First-principles data

At the HSE06 hybrid DFT level, monoclinic Mg2CoZn2In intermetallic (#12) shows a volume of the conventional unit cell (12 atoms) of 202.5 Å³.

According to PET-MAD-S 1.6 (machine-learned potential), TaHfSi2 (P21/m) has a cell volume of 126.9 Å³ and a number of formula units Z of 2.

According to r2SCAN+D3(BJ), monoclinic Mo3ReS4Se4 (#6) has a volume of the conventional unit cell of 229.3 Å³ and a number of formula units Z of 1.

According to r2SCAN+rVV10, Bi2ZrSnS6 (P21/m) has a unit cell volume of 1015 Å³ and a number of atoms in the cell of 40.

According to r2SCAN meta-GGA, monoclinic Pt2Ag intermetallic (#11) has a unit cell volume (Z = 4) of 189.5 Å³.

According to HSE06 hybrid DFT, tetragonal Li2SrCrO4 (lithium strontium chromium oxide) (#121) has a conventional cell volume of 187.8 Å³ and a number of atoms in the cell of 16.

At the vdW-DF2 level, GdFeO3 (Pnma) shows a unit cell volume of 249.4 Å³ and a number of atoms in the cell of 20.

At the r2SCAN+rVV10 level, hexagonal PtSSe (#186) shows a volume of the conventional unit cell (Z = 2) of 123.6 Å³.

According to LAK, cubic Re3Sn intermetallic (#223) has a cell volume V (8 atoms) of 131.2 Å³ and a volume per atom of 16.41 Å³.

According to r2SCAN meta-GGA, cubic LiWRu2 intermetallic (#225) has a unit cell volume of 216.2 Å³ and a number of atoms in the cell of 16.

At the r2SCAN+U level, monoclinic Ca2Fe2GaLaO8 (#6) shows a conventional cell volume (28 atoms) of 342.2 Å³.

At the r2SCAN+D3(BJ)-ATM level, rhombohedral SrTiO3 (strontium titanium oxide) (#167) shows a cell volume V (hexagonal axes, Z = 6) of 355.2 Å³.

At the r2SCAN+rVV10 level, monoclinic Br5Ca4P (#12) shows a conventional cell volume (20 atoms) of 598.0 Å³ and a volume per atom of 29.90 Å³.

According to PET-MAD-S 1.6 (machine-learned potential), monoclinic Rb3In2I5 (rubidium indium iodide) (#12) has a unit-cell volume (20 atoms) of 940.3 Å³ and a volume per atom of 47.01 Å³.

According to PET-OMAD-S (machine-learned potential), rhombohedral Hg3MgS2Te2 (#160) has a unit cell volume (hexagonal axes) of 706.0 Å³ and a number of formula units Z of 3.

At the r2SCAN meta-GGA level, Fe4Al (I4/m) shows a unit-cell volume (Z = 2) of 123.1 Å³.